First-principles data

Compound & Symmetry & Case & Functional & Remark & Result \\
\hline
FeLaO$_3$ & #74 & - & r2SCAN+U & - & density-of-states mass of conduction electrons 18 mₑ; conduction-band effective DOS at 300 K 1.9e+21 per cm³; energy distance to the next-lowest conduction band with the same spin orientation 0.00 eV; hole mass 0.92 mₑ; DOS effective mass m*$_{DOS}$ (holes) 1.7 mₑ; effective valence band density of states (300 K) 5.8e+19 per cm³ \\
MnAs$_4$S$_7$ & #12 & - & r2SCAN+rVV10 & - & shear modulus 23.2 GPa; E-modulus 57.2 GPa; Poisson's ratio ν 0.23; mass per unit volume 3.85 g/cc; bulk modulus under hydrostatic loading 29.9 GPa; universal anisotropy 2.6 \\
NaCs$_2$AsCl$_6$ & #225 & - & MACE-MPA-0 (machine-learned potential) & - & E$_{form}$ -1.59 eV atom⁻¹ \\
CuHf$_3$ & #123 & constrained to the Hf$_3$Pd lattice & PET-OMat-S (machine-learned potential) & - & lowest Γ-point phonon frequency excluding acoustic modes (imaginary reported as negative) 84.41 cm⁻¹ \\
NaH$_2$N & #113 & (001) plane strained biaxially by -0.5% & rVV10 & - & lowest Γ-point phonon frequency excluding acoustic modes (imaginary reported as negative) 137.3 cm⁻¹ \\
AgMnSe$_2$O$_8$ & #12 & - & hybrid DFT (HSE06) & - & electronic dielectric constant 3.59; real part of the refractive index 1.89; birefringence Δn 0.093; optical reflectivity at photon energies below E$_g$ 0.095; electronic part of the polarisability (α$_{el}$) 17.8 Å³ per formula unit \\
Zn$_3$MgS$_2$Te$_2$ & #160 & - & PET-OMat-S (machine-learned potential) & - & lowest Γ-point phonon frequency excluding acoustic modes (imaginary reported as negative) 29.43 cm⁻¹ \\
Tl3VO4 & Imm2 & +1.5% uniaxial strain along [100] & DFT (r2SCAN) & - & a 5.968 Å; b-axis length 8.194 Å; cell length c 6.462 Å; mass per unit volume 7.651 g/cc; mean distance to the closest neighbouring atom 2.013 Å; smallest first-neighbour distance of vanadium 1.706 Å \\
C$_{12}$H$_8$Br$_2$CoN$_4$ & #2 & - & r2SCAN+rVV10 & - & energy above the convex hull 285 meV/atom; crystal binding energy relative to isolated atoms 5.11 eV atom⁻¹; mass per unit volume 2.15 g/cc \\
Ba$_4$GeP$_4$ & #218 & 300 K & r2SCAN+rVV10 & - & percentage ratio of third-order to harmonic forces under classical thermal sampling 20; 100 × τ$_{4ph}$⁻¹/τ$_{total}$⁻¹ for heat-carrying modes 4; 100 × κ$_C$/(κ$_P$ + κ$_C$) 13 \\
Co$_2$Na$_7$RbO$_6$ & #12 & (001)-oriented surface, top layer a half layer of Rb, then NaO & r2SCAN+U & - & vertical relaxation of surface rubidium (negative towards the centre of the slab) -0.22 Å \\
Al2SbP & P-4m2 & - & r2SCAN + spin-orbit coupling & The undoped crystal's own electrons and holes change the coefficient by 10 μV/K or more up to 10¹⁸ per cm³ at 900 K, and the second set's often at heavier doping and lower temperature too. Those values hang on the gap, and on giving electrons and holes the same relaxation time. r2SCAN usually makes a gap too narrow. HSE06 gives these bands a gap of 1.05 eV & Seebeck coefficient S of the undoped material at 600 K -145 μV K⁻¹; Seebeck coefficient S of the undoped material at 900 K -93 μV K⁻¹ \\
La2CoSi & P21/m & - & DFT (r2SCAN) & - & E$_{form}$ -0.40 eV atom⁻¹ \\
LuRh$_2$(111) covered by copper(111) & - & - & r2SCAN+rVV10 & - & ideal work of separation (W$_{sep}$) 3.76 J m⁻²; shortest interfacial contact distance 2.59 Å; work function difference (Cu minus LuRh$_2$) -0.507 eV \\
Pb$_3$FeZr$_5$ & #193 & - & r2SCAN + spin-orbit coupling & - & orbital moment μ$_L$ of Fe for spins parallel to the a axis 0.045 μ_B \\
Co$_{74}$B$_{21}$Cr$_5$ glass & - & - & DFT (r2SCAN) & a learned potential made the glass & harmonic specific heat at 500 K 0.486 J/g·K; harmonic specific heat at 600 K 0.494 J/g·K \\